compound  space group  theory  remark  result
Mn2Zr2CGe2  I4/mmm, tetragonal  DFT-LDA  other calculations of this phase find no net moment  magnetic moment per formula unit 3.11 μB
CsVTe2  C2/c, monoclinic  HSE06 hybrid DFT  -  net magnetic moment 2.0 μB/formula unit
AgBe2(BO3)F2  R32, rhombohedral  r2SCAN meta-GGA  -  net magnetisation 0.00 μB per formula unit
cubic antiperovskite Mn3CuN  -  BEEF-vdW  not the ground state  net moment 9.52 μB/formula unit
Fe3Co8Pd2  C2/m, monoclinic  r2SCAN meta-GGA  another spin order may be lower  total magnetic moment per formula unit 23.52 μB
TaC2O4  Fmmm, orthorhombic  r2SCAN+rVV10  -  total spin moment per formula unit 0.00 μB
Nb6Ni7  R-3m  r2SCAN meta-GGA  -  total spin moment 0.00 μB per formula unit
Mg13Cd4Al12  I-43m, cubic  DFT (PBEsol)  -  total magnetic moment per formula unit 0.00 μB
Ba3FeTa2O9  P-3m1, trigonal  DFT (PBEsol)  other calculations of this phase find no net moment  magnetic moment 4.00 μB per formula unit
Y4CuAu3Si4  P63/mmc, hexagonal  r2SCAN meta-GGA  -  magnetic moment 0.00 μB/formula unit
Sr5MoCr4O15  P1, triclinic  r2SCAN meta-GGA  -  magnetic moment 0.03 μB/formula unit
Nb2VPd7Ni2  Pmmn  DFT (PBE)  another spin order may be lower  net moment 0.53 μB/formula unit